Compound, Symmetry, Functional, Magnitude of the In quadrupole coupling constant [MHz], Highest pure quadrupole resonance frequency of indium [MHz]
Cu8ZnIn2, Immm, r²SCAN, 160, 25.4